[r2SCAN+D3(BJ)] trigonal TeSe2 (space group P-3m1): volume of the conventional unit cell = 81.82 Å³, number of formula units Z = 1
[PBE+U] FeCoGeO4 (space group Pnma): volume of the conventional unit cell (28 atoms) = 328.7 Å³, volume per atom = 11.74 Å³
[r2SCAN] SnSi7 (space group R3m): volume of the conventional unit cell (hexagonal axes) = 521.8 Å³, number of atoms in the cell = 24
[HSE06] monoclinic CsRbAg6TeS3 (space group Cm): volume of the conventional unit cell = 825.1 Å³, number of formula units Z = 2, volume per atom = 34.38 Å³